PET-OMat-S (machine-learned potential) run on monoclinic Mg₂Sc₂MoWO₈ [C2/m, monoclinic], at 10 GPa (remark: not the ground state; doubtful: it relaxed to a cell whose proportions differ from the given one's by over 8%; without LO-TO splitting) finished: ω_max(Γ) = 646 cm-1
DFT (r2SCAN) run on GdₓY₁₋ₓAlO₃ (x = 0.875) [Pnma, orthorhombic], substitutionally disordered alloy finished: alloy interaction parameter = 0.035 eV per shared site, density ρ = 7.18 g/cm^3, (V − V_Vegard)/V_Vegard = 0.0 %
DFT (r2SCAN) run on hexagonal FeNi₄Sn₄ [P6₃/mmc, hexagonal] finished: atomic volume = 16.2 A^3/atom
r2SCAN with HSE06 band edges run on Ge7Si25 [P1], In on Ge's site, site 1a at 1.0 0.99 0.25, in the growth that favours it most finished: formation energy (charge 0, Fermi level at VBM) = 1.58 eV, formation energy (charge -1, Fermi level at VBM) = 1.61 eV